Calculated properties

DFT (r2SCAN) gives tetragonal CrFePt6 in No. 123 a volume of the unit cell of 118.4 Å³ and a number of atoms in the cell of 8.
DFT (r2SCAN) predicts that tetragonal EuGeLi2O4 in No. 121 has a unit cell volume of 186.2 Å³, a number of formula units Z of 2 and a volume per atom of 11.64 Å³.
SG4 gives monoclinic AlInS2 in No. 15 a unit cell volume of 364.7 Å³, a number of formula units Z of 4 and a volume per atom of 22.79 Å³.
vdW-DF-C09 gives α-tin monoxide in No. 129 a volume of the conventional unit cell of 70.26 Å³, a number of atoms in the cell of 4 and a volume per atom of 17.57 Å³.
DFT (r2SCAN) predicts that tetragonal Be2H7Li2Na in No. 139 has a volume of the unit cell of 172.6 Å³ and a number of atoms in the cell of 24.
DFT (PBEsol) gives monoclinic NaSb2Se4Tl in No. 12 a unit cell volume of 424.6 Å³ and a number of formula units Z of 2.
DFT (PBEsol) gives NbO-type tungsten mononitride a cell volume V (6 atoms) of 68.30 Å³ and a volume per atom of 11.38 Å³.
DFT (PBEsol) predicts that Cs2PtI6 in Fm-3m has a volume of the conventional unit cell (36 atoms) of 1437 Å³.
r2SCAN+rVV10 predicts that orthorhombic Ca3MgSe4 in No. 65 has a volume of the conventional unit cell (Z = 2) of 390.4 Å³ and a volume per atom of 24.40 Å³.
PET-OMAD-S (machine-learned potential) predicts that cubic Br3CsTl in No. 221 has a unit cell volume (Z = 1) of 187.1 Å³.
DFT (LDA) predicts that rock-salt ScN in Fm-3m has a cell volume (Z = 4) of 86.99 Å³.
DFT (r2SCAN) gives cubic Fe4HfIn in No. 216 a cell volume of 347.0 Å³ and a number of atoms in the cell of 24.
r2SCAN+U predicts that beta'-samarium molybdate has a conventional cell volume (Z = 4) of 1184 Å³.
DFT (r2SCAN) predicts that hexagonal Al3PdRh2Zr3 in No. 189 has a unit cell volume (Z = 1) of 155.9 Å³.
DFT (r2SCAN) gives monoclinic F4HV in No. 15 a cell volume (24 atoms) of 298.8 Å³.
DFT (LDA) predicts that trigonal Hg2MgSe6Zn3 in No. 157 has a volume of the unit cell (Z = 1) of 289.4 Å³.
DFT (r2SCAN) gives tetragonal Bi2CoHf4 in No. 140 a unit cell volume of 625.8 Å³ and a number of formula units Z of 4.
DFT (r2SCAN) gives tetragonal MgMnSe2 in No. 115 a conventional cell volume (Z = 1) of 102.6 Å³ and a volume per atom of 25.66 Å³.
DFT (r2SCAN) predicts that tetragonal Nb5Sb4 in No. 87 has a cell volume V of 386.3 Å³ and a number of formula units Z of 2.
DFT (r2SCAN) predicts that orthorhombic HfNb3Sn2 in No. 38 has a unit cell volume of 236.5 Å³, a number of atoms in the cell of 12 and a volume per atom of 19.71 Å³.
MACE-MPA-0 (machine-learned potential) gives monoclinic O5SnW in No. 5 a unit cell volume (Z = 4) of 347.9 Å³.
DFT (PBEsol) predicts that tetragonal BiH2Sr2 in No. 139 has a unit cell volume of 226.4 Å³ and a number of formula units Z of 2.
PBE+D3(BJ) gives HfSn2S6 in C2/m a volume of the unit cell (Z = 2) of 403.4 Å³.
PET-OMAD-S (machine-learned potential) predicts that diamond-cubic Ge in Fd-3m has a unit-cell volume of 182.4 Å³ and a number of atoms in the cell of 8.
DFT (r2SCAN) gives tetragonal plutonium hexaboride in No. 123 a unit-cell volume of 69.57 Å³, a number of formula units Z of 1 and a volume per atom of 9.939 Å³.
DFT (PBEsol) predicts that monoclinic C3Ge2 in No. 12 has a unit cell volume (Z = 4) of 214.2 Å³.
SevenNet-l3i5 (machine-learned potential) predicts that cubic AgCrF6Rb2 in No. 225 has a unit cell volume of 686.0 Å³ and a number of formula units Z of 4.
DFT (r2SCAN) gives Hf2AuC in R-3m a volume of the conventional unit cell (hexagonal axes) of 197.0 Å³, a number of atoms in the cell of 12 and a volume per atom of 16.42 Å³.
DFT (r2SCAN) gives BaPtAs2O5 in Pnma a cell volume V of 653.4 Å³ and a number of formula units Z of 4.
DFT (r2SCAN) predicts that HfRhPdSn in F-43m has a cell volume (Z = 4) of 275.7 Å³.
DFT (r2SCAN) predicts that tetragonal CuNaSe in No. 129 has a unit cell volume (6 atoms) of 112.7 Å³ and a volume per atom of 18.79 Å³.
DFT (r2SCAN) predicts that monoclinic Ba5O28Ru8 in No. 12 has a unit cell volume (Z = 2) of 1255 Å³ and a volume per atom of 15.31 Å³.